First-principles data

formula & space group & method & remark & total magnetic moment per formula unit [μB] \\
\hline
Li2AgUSe4 & P2/m & r²SCAN & - & 0.00 \\
KCrV2O7 & No. 13 & r2SCAN+U & the magnetic order is undecided & 3.00 \\
WCo7 & No. 123 & vdW-DF-C09 & another spin order may be lower & 7.84 \\
Ca2Si2I & R-3m & r2SCAN+rVV10 & - & 0.00 \\
Ag3PtSbTe4 & No. 164 & r2SCAN+rVV10 & - & 0.00 \\
CuMg2GaTe4 & No. 121 & r2SCAN+rVV10 & - & 0.00 \\
YGa3Ge & I4/mmm & r²SCAN & - & 0.00 \\
Bi2MnFeO6 & Cm & r2SCAN+rVV10 & - & 1.0 \\
Pd5CdAs & No. 123 & r²SCAN & - & 0.00 \\
Hf3VN4 & Pm-3m & LDA & not the ground state & 1.63 \\
Mn2Rh2SbIn3 & No. 6 & vdW-DF2 & - & 0.00 \\
TaRuNi4 & No. 216 & PBEsol+SOC & another spin order may be lower & 1.10 \\
Sr2CaCu2 & No. 166 & r2SCAN+rVV10 & the magnetic order is undecided & 0.22 \\
BaAlGe & No. 187 & GGA-PBE & - & 0.00 \\
BaSn(SO4)2 & No. 82 & GGA-PBE & - & 0.00 \\
CsRbH2 & No. 123 & r2SCAN+rVV10 & - & 0.00 \\
LiTaF6 (lithium hexafluorotantalate) & No. 225 & HSE & - & 0.00 \\
MgCoPtO4 & No. 74 & r²SCAN & - & 0.00 \\
Ca3Th3F16 & P321 & r2SCAN+rVV10 & - & 0.00 \\
TiRuS3 & No. 163 & r2SCAN+rVV10 & - & 0.00 \\
La11Cr4ThN20 & Cm & r²SCAN & - & 0.00 \\
FeCu2In4 & I4/mmm & optB86b-vdW & not the ground state & 1.57 \\
LaMnPdSb2 & No. 129 & LDA+SOC & another spin order may be lower & 3.22 \\
Rb4MoS4 & No. 215 & GGA-PBE & another spin order may be lower & 2.00 \\